DFT-r2SCAN predicts that hexagonal close-packed Os has a phonon-limited resistivity at 300 K of 7.3 μΩ cm. When it is measured, the resistivity is 9.09 μΩ cm (hcp, 295 K).
DFT-r2SCAN predicts that Al2Co2Si (P-3m1) has a states at the Fermi level of 0.59 per eV per atom.
r2SCAN + SOC predicts that conduction-band electrons in AuPS4 (P-1) (remark: The undoped crystal's own electrons and holes change the coefficient by 10 μV/K or more up to 10¹⁸ per cm³ at 900 K, and the second set's often at heavier doping and lower temperature too. Those values hang on the gap, and on giving electrons and holes the same relaxation time. r2SCAN usually makes a gap too narrow. HSE06 gives these bands a gap of 1.90 eV) has a Seebeck coefficient at 600 K (doping 1e+18 per cm³) of -645 μV/K, a Seebeck coefficient at 600 K (doping 1e+19 per cm³) of -448 μV/K, a Seebeck coefficient at 600 K (doping 1e+20 per cm³) of -257 μV/K and a Seebeck coefficient at 600 K (doping 1e+21 per cm³) of -103 μV/K.
r2SCAN+rVV10 with HSE06 band edges predicts that Al2Mg2S5 (P-3m1) has a p type limit above valence band of 0.95 eV and a n type limit below conduction band of 0.74 eV.
DFT-r2SCAN gives HfInS2 (R-3m) a unscreened plasma energy of free electrons of 4.37 eV, a least unscreened plasma energy over polarisations of 1.91 eV, a lowest plasmon of 2.26 eV, a width of clear window above plasmon of 0.00 eV and a sunlight absorbed by an opaque piece of 49 %.
DFT-r2SCAN predicts that RhMg3Y4 (P4/mmm) has a volume of 25.5 Å³ per atom.
DFT-HSE06 predicts that the point defect N_O in Nb2O14S3 (Pna21) (4a position with (x, y, z) = (0.21, 0.47, 0.04)) has a transition level above valence band (+3/+2) of 0.07 eV, a transition level below conduction band (+3/+2) of 4.68 eV, a transition level above valence band (+2/+1) of 1.74 eV, a transition level below conduction band (+2/+1) of 3.01 eV, a transition level above valence band (+1/0) of 2.02 eV and a transition level below conduction band (+1/0) of 2.73 eV.
r2SCAN+U predicts that Ba2CrTaO6 (Fm-3m) (at 300 K) has a frequency below which heat is carried in 100 nm grains (50%) of 97 cm-1 and a frequency below which heat is carried in 100 nm grains (90%) of 343 cm-1.
r2SCAN+rVV10 predicts that C18H15ClN2O2S (P-1) has an energy above hull of 258 meV/atom, a cohesive energy of 5.06 eV/atom and a density of 1.47 g/cm³.
r2SCAN with HSE06's shift predicts that melt-quenched amorphous tin indium hafnium zinc oxide (Sn0.55In0.24Hf0.14Zn0.07O1.81) (remark: a learned potential made the glass) has a calculated Tauc gap of 2.725 eV and a refractive index at 633 nm of 2.052.
r2SCAN+U gives V2TiAlO6 (R3) a shear modulus of 90.6 GPa, a Young's modulus of 239 GPa, a Poisson ratio of 0.32, a density of 4.58 g/cm³, a hydrostatic bulk modulus of 218 GPa and a universal anisotropy index of 0.15.
r2SCAN+rVV10 predicts that Mo3Te4Se2 (P3m1) has a density of 7.16 g/cm³.
r2SCAN+rVV10 predicts that Ga2Hg3I2 (P2/m) has an interband ε2 (0.5 eV) of 24, an interband ε2 (0.75 eV) of 8.3, an interband ε2 (1 eV) of 6.5, an interband ε2 (1.25 eV) of 4.3, an interband ε2 (1.5 eV) of 3.2 and an interband ε2 (2 eV) of 3.2.
DFT-r2SCAN predicts that Ti4SiN3 (P63/mmc) has a shear modulus of 149 GPa, a Young's modulus of 368 GPa, a Poisson ratio of 0.24, a density of 4.99 g/cm³, a hydrostatic bulk modulus of 232 GPa and a universal anisotropy index of 0.10.
DFT-r2SCAN predicts that Zn2Au4Sr3 (C2/m) has a bulk modulus of 56 GPa.
DFT-r2SCAN predicts that Pd7La (Fm-3m) has a bulk modulus of 146 GPa.
r2SCAN with HSE06 band edges gives ScNi2 on In2AsP(001) (remark: this method failed its lab check) an electron barrier of -0.27 eV and a hole barrier of 1.02 eV.
r2SCAN+rVV10 with HSE06 band edges predicts that the point defect C_P in ordered RbZnAs0.5P0.5 (P-6m2) (remark: further charges may be stable) has a transition level above valence band (0/-1) of 0.11 eV and a transition level below conduction band (0/-1) of 1.07 eV.
HSE06 + SOC predicts that hole carriers in KCdN3O6 (R3) has a Seebeck coefficient at 600 K (doping 1e+18 per cm³) of 769 μV/K, a Seebeck coefficient at 600 K (doping 1e+19 per cm³) of 571 μV/K, a Seebeck coefficient at 600 K (doping 1e+20 per cm³) of 372 μV/K and a Seebeck coefficient at 600 K (doping 1e+21 per cm³) of 173 μV/K.
r2SCAN+rVV10 predicts that ordered Y3SiTe1.5Se0.5 (C2/m) has an elastic constant (C44) of 71.5 GPa, an elastic constant (C55) of 38.2 GPa, an elastic constant (C66) of 33.8 GPa, an elastic constant (C15) of 16.3 GPa, an elastic constant (C25) of -9.7 GPa and an elastic constant (C35) of -7.8 GPa.
DFT-r2SCAN predicts that Li7VN4 (P42/nmc) (at 600 K) has a lattice thermal conductivity within one 100 nm grain (a) of 2.7 W/(m K), a lattice thermal conductivity within one 100 nm grain (b) of 2.7 W/(m K) and a lattice thermal conductivity within one 100 nm grain (c) of 3.5 W/(m K).
DFT-r2SCAN predicts that SnRaCl5F (Cm) has a mean electronic relative permittivity of 2.982 and a long-wavelength refractive index (mean over directions) of 1.727.
DFT-r2SCAN predicts that RuMo5Nb6 (Immm) has an absorption of a small sphere in water (400 to 700 nm) of 11 μm²/μm³ and an absorption of a small sphere in water (700 to 1350 nm) of 3.9 μm²/μm³.
r2SCAN+rVV10 gives Gd2SiCl2 (P-3m1) an exfoliation energy of 13.7 meV/Å², an exfoliation energy of 40 meV/atom, a layer ionisation energy of 4.55 eV, a layer electron affinity of 4.32 eV and a layer thickness between outermost nuclei of 6.43 Å.